We ran r2SCAN on Fe1 Ga10 La2 (I4/mmm) and found that its ΔE_hull is 0.0 meV per atom, its cohesive energy of the solid is 3.61 eV/atom, its electronic density of states at the Fermi level N(E_F) is 0.24 per eV per atom, its band-structure Sommerfeld coefficient γ_band is 7.3 mJ/(mol K²) and its mass per unit volume is 6.83 g/cc.